In₅MgPt (P4/mmm)
functional: r2SCAN
reflectance at a wavelength of 450 nm: 78 %
reflectance at a wavelength of 550 nm: 82 %
reflectance at a wavelength of 633 nm: 82 %
reflectance at a wavelength of 650 nm: 81 %

Sn4Sb3 (R-3m)
functional: r2SCAN+rVV10
reflectance at a wavelength of 450 nm: 85 %
reflectance at a wavelength of 550 nm: 84 %
reflectance at a wavelength of 633 nm: 82 %
reflectance at a wavelength of 650 nm: 82 %